Q: What does DFT (PBEsol) give for Ba<sub>2</sub>SeSI<sub>2</sub> (C2, #5)?
A: The unit cell volume is 435.1 Å³ and the number of atoms in the cell is 12.

Task: estimate the DFT (PBEsol) result for ZnSnN2 (P-6m2).
Answer: unit cell volume 51.21 Å³ and number of atoms in the cell 4

Q: What does DFT (PBEsol) give for titanium dioxide (P3<sub>2</sub>21, #154)?
A: The unit cell volume (Z = 3) is 177.3 Å³.

Q: What does rVV10 give for WTi<sub>3</sub>Te<sub>8</sub> (P-6m2, #187)?
A: The unit cell volume is 336.7 Å³ and the number of formula units Z is 1.

Q: What does r2SCAN meta-GGA give for Cs<sub>4</sub>AuH<sub>3</sub> (Pmmm, #47)?
A: The unit cell volume (8 atoms) is 299.6 Å³ and the volume per atom is 37.44 Å³.

Q: What does r2SCAN meta-GGA give for Mg3GaN3 (Cc)?
A: The unit cell volume is 347.5 Å³ and the number of atoms in the cell is 28.

Task: estimate the r2SCAN meta-GGA result for Hf<sub>5</sub>Se<sub>4</sub> (I4/m, #87).
Answer: unit cell volume (18 atoms) 381.4 Å³

Q: What does DFT (PBE) give for ZrNbC<sub>2</sub> (P4/mmm, #123)?
A: The unit cell volume (Z = 1) is 48.13 Å³ and the volume per atom is 12.03 Å³.

Task: estimate the RPBE result for CdZn<sub>3</sub>Se<sub>2</sub>Te<sub>2</sub> (P-4m2, #115).
Answer: unit cell volume 232.8 Å³, number of formula units Z 1 and volume per atom 29.10 Å³

Task: estimate the DFT-LDA result for Cs<sub>2</sub>OsO<sub>4</sub> (I-42m, #121).
Answer: unit cell volume 355.3 Å³ and number of atoms in the cell 14

Q: What does rVV10 give for HfTeSe4 (P2/m)?
A: The unit cell volume (Z = 1) is 164.8 Å³.

Q: What does r2SCAN+rVV10 give for C10CdMn2O10 (P-1)?
A: The unit cell volume (23 atoms) is 332.0 Å³.

Task: estimate the r2SCAN meta-GGA result for Sr<sub>3</sub>Al<sub>2</sub>O<sub>5</sub>Te (P2<sub>1</sub>3, #198).
Answer: unit cell volume 848.8 Å³ and number of atoms in the cell 44

Task: estimate the PET-MAD-S 1.6 (machine-learned potential) result for Na<sub>2</sub>LiSc<sub>3</sub>S<sub>6</sub> (P2/m, #10).
Answer: unit cell volume 221.2 Å³ and number of formula units Z 1

Q: What does PET-OMAD-S (machine-learned potential) give for tetragonal ordered Ba₀.₅Sr₀.₅HfO₃ (P4/mmm, tetragonal)?
A: The unit cell volume is 140.3 Å³, the number of atoms in the cell is 10 and the volume per atom is 14.03 Å³.

Task: estimate the HSE06 hybrid DFT result for BeCdGeTe<sub>4</sub> (I-4, #82).
Answer: unit cell volume (Z = 2) 427.6 Å³

Q: What does r2SCAN meta-GGA give for Zr<sub>2</sub>AlSi (I4<sub>1</sub>md, #109)?
A: The unit cell volume is 300.5 Å³ and the number of atoms in the cell is 16.

Task: estimate the PET-OMat-S (machine-learned potential) result for TaNbC<sub>2</sub> (Pmm2, #25).
Answer: unit cell volume 93.45 Å³, number of formula units Z 2 and volume per atom 11.68 Å³

Q: What does DFT (PBE) give for Os<sub>4</sub>RhIr<sub>4</sub> (I4/mmm, #139)?
A: The unit cell volume (Z = 2) is 258.7 Å³ and the volume per atom is 14.37 Å³.

Q: What does HSE06 hybrid DFT give for PbZrSi<sub>2</sub>O<sub>7</sub> (C2, #5)?
A: The unit cell volume is 287.6 Å³ and the number of atoms in the cell is 22.

Q: What does r2SCAN+rVV10 give for Al<sub>2</sub>SbTe<sub>4</sub> (P4/nnc, #126)?
A: The unit cell volume (Z = 4) is 915.6 Å³.

Q: What does r2SCAN meta-GGA give for In3GaAs3P (P4/mmm)?
A: The unit cell volume is 171.9 Å³ and the number of formula units Z is 1.

Q: What does r2SCAN+U+rVV10 give for Na<sub>2</sub>Ni(SeO<sub>4</sub>)<sub>2</sub>·2H<sub>2</sub>O (P-1, #2)?
A: The unit cell volume is 197.6 Å³ and the number of formula units Z is 1.

Q: What does r2SCAN meta-GGA give for PbPa<sub>2</sub>O<sub>6</sub> (P-3m1, #164)?
A: The unit cell volume (Z = 1) is 128.5 Å³.

Task: estimate the r2SCAN meta-GGA result for HfTa<sub>2</sub>Ir<sub>3</sub>Zn<sub>6</sub> (Cmm2, #35).
Answer: unit cell volume (Z = 2) 364.8 Å³

Task: estimate the PET-OMat-S (machine-learned potential) result for Cu<sub>8</sub>Ni<sub>4</sub>In<sub>3</sub>Sn (I4mm, #107).
Answer: unit cell volume 442.2 Å³ and number of atoms in the cell 32

Q: What does PET-OMAD-S+D3(BJ) (machine-learned potential) give for Ga4SeS3 (P3m1)?
A: The unit cell volume (8 atoms) is 167.2 Å³.

Task: estimate the DFT (PBEsol) result for Ba2Bi2O2Te3 (C2/m).
Answer: unit cell volume (18 atoms) 527.8 Å³ and volume per atom 29.32 Å³

Task: estimate the DFT (PBEsol) result for nickel diantimonide (Fm-3m, #225).
Answer: unit cell volume 251.9 Å³ and number of atoms in the cell 12

Task: estimate the optB88-vdW result for PtGe<sub>2</sub>SSe<sub>2</sub> (P3m1, #156).
Answer: unit cell volume (Z = 2) 253.0 Å³

Q: What does DFT (PBE) give for Al<sub>3</sub>AsSb<sub>2</sub> (P3m1, #156)?
A: The unit cell volume is 335.4 Å³, the number of atoms in the cell is 12 and the volume per atom is 27.95 Å³.

Task: estimate the DFT (PBE) result for γ-cesium lead iodide (Pnma, #62).
Answer: unit cell volume (20 atoms) 1006 Å³